{"compound": "zincblende CdTe", "space_group": "F4̄3m", "system": "phosphorus substituting for tellurium adjacent to phosphorus substituting for tellurium", "method": "r2SCAN", "remark": "a lower state of P_Te–P_Te(+1) may be missing", "transition level above valence band (+2/+1) [eV]": -0.19, "transition level above valence band (+1/-2) [eV]": 0.22}
{"compound": "Sc₂CaS₄", "space_group": "Pnma", "system": "scandium interstitial", "method": "HSE06", "remark": "further charges may be stable", "transition level above valence band (+3/+2) [eV]": 1.61, "transition level below conduction band (+3/+2) [eV]": 0.66, "transition level above valence band (+2/+1) [eV]": 2.07, "transition level below conduction band (+2/+1) [eV]": 0.20}